Fe7Rh (Im-3m) was studied in r2SCAN, where its CIELAB lightness equals 79, its CIE a* equals -2, its color parameter b* equals 2 and its metric chroma C*$_{ab}$ equals 3.
Ca2MgIn9 (P4/mmm) was studied in r2SCAN, where its CIELAB lightness equals 94, its CIE a* equals -1, its color parameter b* equals 2 and its metric chroma C*$_{ab}$ equals 2.
Within r2SCAN, Ba2 Ga1 Ge4 Mg3 (P$\bar{4}$m2, No. 115) is found to have a CIELAB lightness of 75, a CIE a* of -2, a color parameter b* of -4 and a metric chroma C*$_{ab}$ of 5.
IrCuSn4 (I4/mcm) was studied in r2SCAN, where its CIELAB lightness equals 82, its CIE a* equals -1, its color parameter b* equals 0.00 and its metric chroma C*$_{ab}$ equals 1.
Y3Pd2Ga3Ge (P-62m) was studied in r2SCAN, where its CIELAB lightness equals 81, its CIE a* equals 1, its color parameter b* equals 9 and its metric chroma C*$_{ab}$ equals 9.
Within r2SCAN, ordered Hf$_{0.5}$Ti$_{0.5}$N (I4$_{1}$/amd, No. 141) is found to have a CIELAB lightness of 87, a CIE a* of 2, a color parameter b* of 37 and a metric chroma C*$_{ab}$ of 37.
Ag1 P2 (C2/m, No. 12) was studied in r2SCAN, where its CIELAB lightness equals 75, its CIE a* equals 0.00, its color parameter b* equals -1 and its metric chroma C*$_{ab}$ equals 1.
La2Ga5Al (Amm2) was studied in r2SCAN, where its CIELAB lightness equals 84, its CIE a* equals 2, its color parameter b* equals 4 and its metric chroma C*$_{ab}$ equals 5.
Within r2SCAN, Cu1 Ga2 Ir2 (P4/mbm, No. 127) is found to have a CIELAB lightness of 81, a CIE a* of -3, a color parameter b* of 11 and a metric chroma C*$_{ab}$ of 11.
ordered LaGa$_{0.5}$Al$_{3.5}$ (P$\bar{4}$m2, No. 115) was studied in r2SCAN, where its CIELAB lightness equals 82, its CIE a* equals 3, its color parameter b* equals -4 and its metric chroma C*$_{ab}$ equals 5.
Within r2SCAN, Mn1 V3 (Cmcm, No. 63) is found to have a CIELAB lightness of 79, a CIE a* of 1, a color parameter b* of 3 and a metric chroma C*$_{ab}$ of 3.
Hf4 N6 Zr1 (Cmcm, No. 63) was studied in r2SCAN, where its CIELAB lightness equals 49, its CIE a* equals 10, its color parameter b* equals -2 and its metric chroma C*$_{ab}$ equals 10.